Simulation summary

According to DFT (r2SCAN), trigonal Ba<sub>3</sub>SrNb<sub>2</sub>O<sub>9</sub> (space group P-3m1) has an electron density of states mass of 2.5 m_e, an effective density of conduction states at 300 K of 9.9e+19 per cm³, a distance to the next conduction band of 0.03 eV, a hole mass of 3.4 m_e, a hole density of states mass of 4.5 m_e and an effective density of valence states at 300 K of 2.4e+20 per cm³.
At the DFT (r2SCAN) level, monoclinic Na<sub>2</sub>SrNpO<sub>4</sub> (space group P2/m) shows an electron density of states mass of 2.3 m_e, an effective density of conduction states at 300 K of 8.7e+19 per cm³, a distance to the next conduction band of its spin of 0.14 eV, a distance to the conduction bottom of the other spin of 0.34 eV, a hole mass of 6.5 m_e and a hole density of states mass of 6.4 m_e.